Computed values

Calculations on 6H-silicon carbide with DFT (PBEsol) yield a lowest ω$_{opt}$(Γ) (< 0 if imaginary) of 139.4 cm^-1.
Calculations on orthorhombic AlBr$_2$Cl in Amm2 with r2SCAN+rVV10 yield a distance to the convex hull of 56 meV per atom, an energy of cohesion of 3.40 eV/atom and a mass density of 3.43 g/cm3.
Calculations on weberite-type Nd$_3$NbO$_7$ in Cmcm with hybrid DFT (HSE06) (remark: 4f levels left out) yield a calculated smallest direct band-gap energy E$_g$,dir of 4.32 eV.
Calculations on a (311)-oriented cubic Ti$_8$C surface in Fm-3m with DFT (r2SCAN) yield a surface energy σ of 2.10 J/m^2.
With DFT (PBEsol), we obtain for K2AgBr7 in I4/mmm a lowest ω$_{opt}$(Γ) (< 0 if imaginary) of -38.33 cm^-1.
Calculations on CsRbNa4Cu2S4 in Cmmm with DFT (PBEsol) yield an orientationally averaged electronic relative permittivity ε$_r$,∞ of 3.777 and a n$_{avg}$ (long-wavelength limit, mean over directions) of 1.944.
Calculations on triclinic C$_{14}$H$_9$O$_{10}$S$_2$Yb in P-1 with r2SCAN+rVV10 yield a C$_{11}$ of 42.3 GPa, a C$_{12}$ of 19.6 GPa, a C$_{13}$ of 21.6 GPa, a C$_{22}$ of 86.5 GPa, a C$_{23}$ of 30.5 GPa and a C$_{33}$ of 66.8 GPa.
With DFT (r2SCAN), we obtain for monoclinic Ba$_2$Bi$_2$O$_5$ in P2$_1$/c an energy separation to the next conduction band at the CBM of 1.11 eV, a minimum energy spacing between the highest and second-highest valence bands near the band edge of 0.03 eV, a minimum eigenvalue of the hole effective-mass tensor of 1.45 mₑ, a highest hole effective mass in any crystal direction of 2.18 mₑ, an abs(E$_v$↑ − E$_v$↓) of 0.00 eV and an energy separation between the highest and second-highest valence bands at the VBM k-point of 0.15 eV.
With r2SCAN+rVV10, we obtain for 6R-lead(II) iodide (at T = 300 K) a phonon frequency at 50% of cumulative κ$_{lat}$ (grain size 100 nm) of 25 cm^-1 and a phonon frequency at 90% of cumulative κ$_{lat}$ (grain size 100 nm) of 89 cm^-1.
Calculations on tetragonal Ti$_5$Co$_4$Au in P4/mmm with DFT (r2SCAN) yield a real relative permittivity (n² − k²) at 633 nm of 7.0 and an absorptive part ε$_2$ of the complex permittivity for 633 nm light of 16.
Calculations on triclinic Na$_4$MoO$_2$N$_2$ in P-1 with hybrid DFT (HSE06) yield an electronic contribution to the dielectric constant of 3.05, a refraction index of 1.75, an optical anisotropy Δn of 0.150, a reflectivity below the band gap of 0.074 and an optical polarizability of 13.0 Å³ per formula unit.
With r2SCAN+rVV10 shifted to the HSE06 gap, we obtain for monoclinic C$_{12}$H$_{18}$MoN$_4$O$_4$ in Cc a long-wavelength refractive index of 1.73, an electronic contribution to the dielectric constant of 3.00, a RI at 589 nm of 1.77, a long-wavelength birefringence of 0.051, an optical birefringence at 589 nm of 0.055 and a ν$_d$ of 30.